{"compound": "Fe2Si", "space_group": "P63/mmc", "method": "revPBE", "remark": "another spin order may be lower", "magnetic moment [μB/formula unit]": 3.21}
{"compound": "hexagonal MnAs", "method": "DFT-r2SCAN", "magnetic moment [μB/formula unit]": 3.7}
{"compound": "Y-Rh-Pd compound Y8RhPd2", "space_group": "C2/m, no. 12", "method": "DFT-r2SCAN", "magnetic moment [μB/formula unit]": 0.46}
{"compound": "ScAsTe", "space_group": "Pnma, no. 62", "method": "r²SCANh", "magnetic moment [μB/formula unit]": 0.00}
{"compound": "La-Ir-Ga compound LaIrGa", "space_group": "Pnma, no. 62", "method": "DFT-r2SCAN", "magnetic moment [μB/formula unit]": 0.00}
{"compound": "lithium samarium selenide (LiSmSe2)", "space_group": "R-3m, no. 166", "method": "r²SCAN+rVV10", "remark": "4f moments left out", "magnetic moment [μB/formula unit]": 0.00}
{"compound": "AsTe", "space_group": "Fm-3m", "method": "DFT-r2SCAN", "magnetic moment [μB/formula unit]": 0.00}
{"compound": "copper mercury indium telluride (CuHgInTe3)", "space_group": "Cm, no. 8", "method": "r²SCAN+rVV10", "magnetic moment [μB/formula unit]": 0.00}
{"compound": "LuScFeNi6", "space_group": "R-3m", "method": "DFT-r2SCAN", "magnetic moment [μB/formula unit]": 4.44}
{"compound": "Ta-W-Mo compound TaW2Mo", "space_group": "Fm-3m, no. 225", "method": "DFT-r2SCAN", "magnetic moment [μB/formula unit]": 0.00}
{"compound": "thallium chromium selenide (TlCrSe2)", "space_group": "R3m, no. 160", "method": "r²SCAN+rVV10", "remark": "the magnetic order is undecided", "magnetic moment [μB/formula unit]": 3.01}
{"compound": "Ba-Sr-Zn compound Ba6Sr3Zn", "space_group": "P21/m, no. 11", "method": "DFT-r2SCAN", "magnetic moment [μB/formula unit]": 0.00}
{"compound": "Sc-Fe-Al compound Sc2FeAl3", "space_group": "R-3m, no. 166", "method": "LDA (VWN)", "magnetic moment [μB/formula unit]": 1.31}
{"compound": "HfNi2B4", "space_group": "Immm", "method": "DFT-r2SCAN", "magnetic moment [μB/formula unit]": 0.36}
{"compound": "Er-Y-Hg-Cd compound ErYHgCd", "space_group": "F-43m, no. 216", "method": "DFT-PBEsol", "remark": "another spin order may be lower", "magnetic moment [μB/formula unit]": 2.49}
{"compound": "VPbSSe3", "space_group": "P3m1", "method": "PBE+D3(BJ)", "remark": "another spin order may be lower", "magnetic moment [μB/formula unit]": 1.14}
{"compound": "lanthanum copper palladium oxide (La2CuPdO6)", "space_group": "R-3, no. 148", "method": "DFT-r2SCAN", "magnetic moment [μB/formula unit]": 1.0}
{"compound": "Cu3(BO3)2", "space_group": "P6/m, no. 175", "method": "r²SCAN+U", "remark": "the magnetic order is undecided", "magnetic moment [μB/formula unit]": 1.00}
{"compound": "zinc manganese selenide (ZnMnSe2)", "space_group": "P-4m2, no. 115", "method": "DFT-r2SCAN", "magnetic moment [μB/formula unit]": 0.00}
{"compound": "Ti-Fe-Ir compound Ti2FeIr", "space_group": "P4/mmm, no. 123", "method": "DFT-r2SCAN", "magnetic moment [μB/formula unit]": 0.72}
{"compound": "yttrium vanadium oxide (Y2V3O9)", "space_group": "P21, no. 4", "method": "r²SCAN+U", "magnetic moment [μB/formula unit]": 3.00}
{"compound": "Ni-Ag compound NiAg", "space_group": "Cmmm, no. 65", "method": "DFT-PBEsol", "magnetic moment [μB/formula unit]": 0.22}
{"compound": "Sc5GeTe4", "space_group": "R-3m", "method": "r²SCAN+rVV10", "magnetic moment [μB/formula unit]": 0.00}
{"compound": "Mn-Fe-In-Ga compound MnFeInGa", "space_group": "Pmmm, no. 47", "method": "r²SCAN+SOC", "remark": "another spin order may be lower", "magnetic moment [μB/formula unit]": 5.99}
{"compound": "Sr-Cu-In compound Sr2CuIn3", "space_group": "Cm, no. 8", "method": "r²SCAN+rVV10", "magnetic moment [μB/formula unit]": 0.00}
{"compound": "BaY2O4", "space_group": "Pnma", "method": "DFT-HSE06", "magnetic moment [μB/formula unit]": 0.00}
{"compound": "TiTaAlC", "space_group": "P63mc", "method": "DFT-PBE", "magnetic moment [μB/formula unit]": 0.00}
{"compound": "ruthenium iridium phosphide (RuIrP2)", "space_group": "P21/m, no. 11", "method": "DFT-r2SCAN", "magnetic moment [μB/formula unit]": 0.00}
{"compound": "silver indium tin sulfide (AgInSnS4)", "space_group": "Imma, no. 74", "method": "r²SCAN+rVV10", "magnetic moment [μB/formula unit]": 0.00}
{"compound": "Mn-Ga-Al compound Mn4GaAl3", "space_group": "Pmmm, no. 47", "method": "DFT-r2SCAN", "magnetic moment [μB/formula unit]": 0.00}
{"compound": "MnB2SiO6", "space_group": "R-3, no. 148", "method": "DFT-PBEsol", "remark": "other calculations of this phase find no net moment", "magnetic moment [μB/formula unit]": 5.0}
{"compound": "Co6TiSiGe5", "space_group": "P6mm, no. 183", "method": "DFT-PBE", "magnetic moment [μB/formula unit]": 0.36}